DFT results

Calculations on Nb3W(PO4)6 (R3) with r2SCAN+U yield an electric field gradient Vzz at W of 1.58 ×10²¹ V/m² and a W quadrupolar asymmetry parameter ηQ of 0.00.
Calculations on Cu2CoSnSe4 (I-42m) with r2SCAN yield an electric field gradient Vzz at Cu of -0.99 ×10²¹ V/m², a Cu quadrupolar asymmetry parameter ηQ of 0.06, an abs(CQ) for Cu of 5.28 MHz, a highest nuclear quadrupole resonance frequency of copper of 2.64 MHz, an electric field gradient Vzz at Co of 1.19 ×10²¹ V/m² and a Co quadrupolar asymmetry parameter ηQ of 0.04.
Calculations on Ca2CoHfO6 (P2_1/c) with r2SCAN+U yield an electric field gradient Vzz at Ca of -2.17 ×10²¹ V/m², a Ca quadrupolar asymmetry parameter ηQ of 0.45, an abs(CQ) for Ca of 2.14 MHz, a highest nuclear quadrupole resonance frequency of calcium of 0.449 MHz, an electric field gradient Vzz at Co of 14.0 ×10²¹ V/m² and a Co quadrupolar asymmetry parameter ηQ of 0.24.
With r2SCAN, we obtain for Sc5Pd6In (Immm) an electric field gradient Vzz at In of 2.18 ×10²¹ V/m², an In quadrupolar asymmetry parameter ηQ of 0.72, an abs(CQ) for In of 40.7 MHz and a highest nuclear quadrupole resonance frequency of indium of 6.49 MHz.
With r2SCAN, we obtain for Y3Au2Zn (P4/mmm) an electric field gradient Vzz at Zn of 1.48 ×10²¹ V/m², a Zn quadrupolar asymmetry parameter ηQ of 0.00, an abs(CQ) for Zn of 4.37 MHz and a highest nuclear quadrupole resonance frequency of zinc of 1.31 MHz.
Calculations on Mg2Ag5Sn (I4/mmm) with r2SCAN yield an electric field gradient Vzz at Mg of 0.47 ×10²¹ V/m², a Mg quadrupolar asymmetry parameter ηQ of 0.02, an abs(CQ) for Mg of 2.27 MHz, a highest nuclear quadrupole resonance frequency of magnesium of 0.680 MHz, an electric field gradient Vzz at Sn of 6.22 ×10²¹ V/m² and a Sn quadrupolar asymmetry parameter ηQ of 0.00.
Calculations on ordered RbMg1.5Cd0.5F6 (R-3m) with r2SCAN yield an electric field gradient Vzz at Rb of 0.72 ×10²¹ V/m², a Rb quadrupolar asymmetry parameter ηQ of 0.00, an abs(CQ) for Rb of 2.31 MHz, a highest nuclear quadrupole resonance frequency of rubidium of 1.16 MHz, an electric field gradient Vzz at Mg of 1.71 ×10²¹ V/m² and a Mg quadrupolar asymmetry parameter ηQ of 0.35.
With r2SCAN, we obtain for C15 NpRu2 an electric field gradient Vzz at Np of 0.00 ×10²¹ V/m², an electric field gradient Vzz at Ru of -6.80 ×10²¹ V/m², a Ru quadrupolar asymmetry parameter ηQ of 0.00, an abs(CQ) for Ru of 75.6 MHz and a highest nuclear quadrupole resonance frequency of ruthenium of 22.7 MHz.
With r2SCAN, we obtain for V2Co2Pd (P4/mbm) an electric field gradient Vzz at V of 2.49 ×10²¹ V/m², a V quadrupolar asymmetry parameter ηQ of 0.67, an abs(CQ) for V of 3.13 MHz, a highest nuclear quadrupole resonance frequency of vanadium of 0.638 MHz, an electric field gradient Vzz at Co of 4.27 ×10²¹ V/m² and a Co quadrupolar asymmetry parameter ηQ of 0.42.
With r2SCAN, we obtain for Ba2Zn(BO3)2 (C2/m) an electric field gradient Vzz at Ba of 14.4 ×10²¹ V/m², a Ba quadrupolar asymmetry parameter ηQ of 0.13, an abs(CQ) for Ba of 82.0 MHz, a highest nuclear quadrupole resonance frequency of barium of 41.1 MHz, an electric field gradient Vzz at Zn of 7.21 ×10²¹ V/m² and a Zn quadrupolar asymmetry parameter ηQ of 0.01.
With r2SCAN, we obtain for VPd9Sb2 (P4/mmm) an electric field gradient Vzz at V of -2.33 ×10²¹ V/m², a V quadrupolar asymmetry parameter ηQ of 0.00, an abs(CQ) for V of 2.93 MHz, a highest nuclear quadrupole resonance frequency of vanadium of 0.629 MHz, an electric field gradient Vzz at Sb of 1.47 ×10²¹ V/m² and a Sb quadrupolar asymmetry parameter ηQ of 0.00.
Calculations on LaGaAl2 (Cmcm) with r2SCAN yield an electric field gradient Vzz at La of 1.49 ×10²¹ V/m², a La quadrupolar asymmetry parameter ηQ of 0.74, an abs(CQ) for La of 7.41 MHz, a highest nuclear quadrupole resonance frequency of lanthanum of 1.50 MHz, an electric field gradient Vzz at Ga of -1.46 ×10²¹ V/m² and a Ga quadrupolar asymmetry parameter ηQ of 0.13.
Calculations on Y3Mg3Pt2Au (P-62m) with r2SCAN yield an electric field gradient Vzz at Y of 3.71 ×10²¹ V/m², an Y quadrupolar asymmetry parameter ηQ of 0.41, an electric field gradient Vzz at Mg of -0.41 ×10²¹ V/m², a Mg quadrupolar asymmetry parameter ηQ of 0.57, an abs(CQ) for Mg of 1.99 MHz and a highest nuclear quadrupole resonance frequency of magnesium of 0.565 MHz.
Calculations on Ag2AlBS4 (I-4) with r2SCAN yield an electric field gradient Vzz at Al of -0.154 ×10²¹ V/m², an Al quadrupolar asymmetry parameter ηQ of 0.00, an abs(CQ) for Al of 0.548 MHz, a highest nuclear quadrupole resonance frequency of aluminum of 0.164 MHz, an electric field gradient Vzz at B of -0.011 ×10²¹ V/m² and a B quadrupolar asymmetry parameter ηQ of 0.00.
Calculations on BiPtTe (Pmn2_1) with r2SCAN+rVV10 yield an electric field gradient Vzz at Bi of 53.0 ×10²¹ V/m², a Bi quadrupolar asymmetry parameter ηQ of 0.03, an abs(CQ) for Bi of 541 MHz, a highest nuclear quadrupole resonance frequency of bismuth of 90.1 MHz, an electric field gradient Vzz at Te of 13.4 ×10²¹ V/m² and a Te quadrupolar asymmetry parameter ηQ of 0.27.
With r2SCAN+rVV10, we obtain for Rb7NbAs4 (Pmn2_1) an electric field gradient Vzz at Nb of 1.30 ×10²¹ V/m², a Nb quadrupolar asymmetry parameter ηQ of 0.58, an abs(CQ) for Nb of 10.0 MHz and a highest nuclear quadrupole resonance frequency of niobium of 1.63 MHz.
Calculations on Ti2TaGe2 (P4/mbm) with r2SCAN yield an electric field gradient Vzz at Ti of -2.00 ×10²¹ V/m², a Ti quadrupolar asymmetry parameter ηQ of 0.20, an abs(CQ) for Ti of 11.9 MHz, a highest nuclear quadrupole resonance frequency of titanium of 2.55 MHz, an electric field gradient Vzz at Ta of -2.70 ×10²¹ V/m² and a Ta quadrupolar asymmetry parameter ηQ of 0.00.
Calculations on K3TlPu2S6 (C2/m) with r2SCAN+rVV10 yield an electric field gradient Vzz at Tl of 7.01 ×10²¹ V/m² and a Tl quadrupolar asymmetry parameter ηQ of 0.51.
Calculations on ordered SrPt3Sn0.5Si0.5 (C2/m) with r2SCAN yield an electric field gradient Vzz at Si of -3.69 ×10²¹ V/m².
With r2SCAN, we obtain for La2AgAl (P4/mmm) an electric field gradient Vzz at La of -5.65 ×10²¹ V/m², a La quadrupolar asymmetry parameter ηQ of 0.00, an abs(CQ) for La of 28.1 MHz, a highest nuclear quadrupole resonance frequency of lanthanum of 6.03 MHz, an electric field gradient Vzz at Al of -1.76 ×10²¹ V/m² and an Al quadrupolar asymmetry parameter ηQ of 0.00.
Calculations on Cs6ZnCoO5 (Cm) with r2SCAN+U+rVV10 yield an electric field gradient Vzz at Zn of 20.0 ×10²¹ V/m², a Zn quadrupolar asymmetry parameter ηQ of 0.12, an abs(CQ) for Zn of 58.9 MHz, a highest nuclear quadrupole resonance frequency of zinc of 17.6 MHz, an electric field gradient Vzz at Co of 4.96 ×10²¹ V/m² and a Co quadrupolar asymmetry parameter ηQ of 0.77.
With r2SCAN, we obtain for V7Ge (I4/mmm) an electric field gradient Vzz at Ge of 1.32 ×10²¹ V/m², a Ge quadrupolar asymmetry parameter ηQ of 0.60, an abs(CQ) for Ge of 6.25 MHz and a highest nuclear quadrupole resonance frequency of germanium of 1.01 MHz.
Calculations on HfZrCSb (P-3m1) with r2SCAN yield an electric field gradient Vzz at Hf of 5.44 ×10²¹ V/m², a Hf quadrupolar asymmetry parameter ηQ of 0.00, an abs(CQ) for Hf of 443 MHz, a highest nuclear quadrupole resonance frequency of hafnium of 95.0 MHz, an electric field gradient Vzz at Zr of 2.85 ×10²¹ V/m² and a Zr quadrupolar asymmetry parameter ηQ of 0.00.
With r2SCAN+rVV10, we obtain for C10H8Cl2Cu2N2 (P2_1/c) an electric field gradient Vzz at N of -6.58 ×10²¹ V/m², a N quadrupolar asymmetry parameter ηQ of 0.23, an abs(CQ) for N of 3.25 MHz, a highest nuclear quadrupole resonance frequency of nitrogen of 2.62 MHz, an electric field gradient Vzz at Cu of -6.32 ×10²¹ V/m² and a Cu quadrupolar asymmetry parameter ηQ of 0.59.